Simulation summary

MnScTiO5 (Cmc21) was studied in r2SCAN+U, where its cell volume equals 385.6 Å³ and its number of formula units Z equals 4.
Within DFT (PBEsol), rock-salt SnSe (Fm-3m) is found to have a unit cell volume of 210.3 Å³ and a number of atoms in the cell of 8.
Within r2SCAN+rVV10, LaRuSi (P4/nmm) is found to have a volume of the conventional unit cell of 127.6 Å³ and a number of formula units Z of 2.
BiGaTe3 (Cmc21) was studied in r2SCAN+D3(BJ), where its volume of the conventional unit cell equals 695.7 Å³ and its number of formula units Z equals 4.
Within DFT (r2SCAN), DyNiGe (Pnma) is found to have a conventional cell volume of 209.6 Å³ and a number of atoms in the cell of 12.
Within DFT (r2SCAN), Ni5Ge (Cmme) is found to have a unit-cell volume (Z = 4) of 261.1 Å³.
CsCl-type MgPd (Pm-3m) was studied in PET-MAD-S 1.6 (machine-learned potential), where its volume of the conventional unit cell (Z = 1) equals 31.38 Å³.
In2Ga2As3Sb (R3m) was studied in DFT (PBEsol), where its cell volume V (hexagonal axes, 24 atoms) equals 646.3 Å³ and its volume per atom equals 26.93 Å³.
Mn2Hg2S3Te (Pmmm) was studied in DFT (PBEsol) (remark: not the ground state), where its unit-cell volume equals 165.4 Å³ and its number of atoms in the cell equals 8.
Within DFT (r2SCAN), V4W2Al3 (P-1) is found to have a cell volume (Z = 1) of 130.1 Å³.
Within r2SCAN+rVV10, N2S4O2 (P-1) is found to have a unit-cell volume (Z = 2) of 289.3 Å³.
Y2OsGa3 (Cm) was studied in DFT (r2SCAN), where its volume of the conventional unit cell (Z = 2) equals 238.4 Å³.
Within DFT (r2SCAN), Zr3Zn (I4/mmm) is found to have a unit cell volume (8 atoms) of 164.5 Å³ and a volume per atom of 20.56 Å³.
KCuGaF6 (P21/c) was studied in DFT (r2SCAN), where its cell volume V equals 481.7 Å³ and its number of formula units Z equals 4.
Within DFT (PBEsol), VNb2TaO8 (Cmm2) is found to have a volume of the unit cell (Z = 2) of 271.4 Å³.
Within r2SCAN0, α-P4S3 is found to have a cell volume (Z = 8) of 1517 Å³.
Within DFT (PBEsol), La2SbS (Imma) is found to have a volume of the conventional unit cell (32 atoms) of 932.0 Å³ and a volume per atom of 29.12 Å³.
Within EAM (force field), NiCu3 (P-6m2) is found to have a unit-cell volume (4 atoms) of 46.91 Å³.
CsLiPm2S4 (Cmcm) was studied in r2SCAN+rVV10, where its volume of the unit cell equals 833.9 Å³, its number of formula units Z equals 4 and its volume per atom equals 26.06 Å³.
Within hybrid DFT (HSE06), BaBe2ZnB2O6F2 (P-3) is found to have a unit cell volume (Z = 1) of 142.4 Å³ and a volume per atom of 10.17 Å³.
CsPO3 (Pnma) was studied in r2SCAN+rVV10, where its unit cell volume equals 379.8 Å³ and its number of formula units Z equals 4.
Within r2SCAN+U, HfMoO4 (I41/a) is found to have a cell volume (Z = 4) of 251.0 Å³ and a volume per atom of 10.46 Å³.
LiVPt2 (P4/mmm) was studied in TM, where its unit cell volume equals 52.96 Å³ and its number of formula units Z equals 1.
Within DFT (r2SCAN), Y3CoCu2 (Pnma) is found to have a unit-cell volume (Z = 4) of 517.4 Å³.
BeO (P42/mnm) was studied in DFT-LDA, where its cell volume V (8 atoms) equals 55.09 Å³ and its volume per atom equals 6.886 Å³.
Within HISS, Cd3Hg3Se5Te (P3m1) is found to have a unit cell volume of 355.0 Å³, a number of formula units Z of 1 and a volume per atom of 29.59 Å³.
rock-salt NbC was studied in DFT (r2SCAN), where its unit-cell volume equals 90.02 Å³, its number of atoms in the cell equals 8 and its volume per atom equals 11.25 Å³.
Y2Pt2BiSb (R3m) was studied in DFT (PBE), where its conventional cell volume (hexagonal axes) equals 447.3 Å³ and its number of formula units Z equals 3.
AuCuGa2TeSe3 (Cm) was studied in hybrid DFT (HSE06), where its cell volume equals 393.8 Å³ and its number of formula units Z equals 2.
Within DFT (r2SCAN), YAl2Ga2 (I4/mmm) (remark: doubtful: it relaxed to a cell whose proportions differ from the given one's by over 8%) is found to have a unit-cell volume (10 atoms) of 199.2 Å³ and a volume per atom of 19.92 Å³.
ordered Mg0.4Cd0.6O (I4/mmm) was studied in DFT (r2SCAN), where its cell volume equals 238.3 Å³ and its number of atoms in the cell equals 20.
LuScTe (P4/nmm) was studied in MACE-MPA-0 (machine-learned potential), where its volume of the conventional unit cell (Z = 2) equals 145.5 Å³ and its volume per atom equals 24.25 Å³.